{"formula": "HfTi2Si6", "sg": "C222", "xc": "PBEsol", "cell volume V [Å³]": 261.3, "number of formula units Z": 2, "volume per atom [Å³]": 14.51}
{"formula": "Pd4SiGe3", "sg": "Pm", "xc": "PBEsol", "cell volume V [Å³]": 124.1, "number of formula units Z": 1}
{"formula": "Si2C3", "sg": "Imm2", "xc": "r2SCAN+rVV10", "cell volume V (Z = 4) [Å³]": 207.5, "volume per atom [Å³]": 10.38}
{"formula": "ZnSb2O6", "sg": "P-31m", "xc": "r2SCAN", "cell volume V (Z = 1) [Å³]": 104.7, "volume per atom [Å³]": 11.63}
{"formula": "CsSnBi", "sg": "Cmc21", "xc": "PBEsol", "cell volume V [Å³]": 506.9, "number of formula units Z": 4}
{"formula": "FeIrNi", "sg": "Imm2", "xc": "BLYP", "remark": "not the ground state; doubtful", "cell volume V [Å³]": 74.66, "number of formula units Z": 2}
{"formula": "TiTaFeCo", "sg": "F-43m", "xc": "PBEsol", "cell volume V [Å³]": 212.9, "number of formula units Z": 4}
{"formula": "Ti5V3B8C4", "sg": "R-3m", "xc": "r2SCAN", "cell volume V (hexagonal axes, 60 atoms) [Å³]": 527.4, "volume per atom [Å³]": 8.790}
{"formula": "AlNbO4", "sg": "P-4m2", "xc": "PBE", "cell volume V (6 atoms) [Å³]": 60.31}
{"formula": "KTlH4", "sg": "I41/a", "xc": "r2SCAN", "cell volume V (24 atoms) [Å³]": 412.8}
{"formula": "LaBC5", "sg": "I41md", "xc": "r2SCAN", "cell volume V (28 atoms) [Å³]": 295.7, "volume per atom [Å³]": 10.56}
{"formula": "NiAs-type CuSn", "sg": "P63/mmc", "xc": "r2SCAN", "cell volume V (4 atoms) [Å³]": 74.32, "volume per atom [Å³]": 18.58}
{"formula": "LaO2", "sg": "Immm", "xc": "r2SCAN", "cell volume V (12 atoms) [Å³]": 198.2}
{"formula": "GaAl2Sb3", "sg": "P3m1", "xc": "LDA", "cell volume V [Å³]": 169.1, "number of atoms in the cell": 6}
{"formula": "CaRuPdIn", "sg": "F-43m", "xc": "PBEsol", "cell volume V (Z = 4) [Å³]": 282.7, "volume per atom [Å³]": 17.67}
{"formula": "AuSiAs", "sg": "R3m", "xc": "PBEsol+D3", "cell volume V (hexagonal axes, Z = 3) [Å³]": 194.8}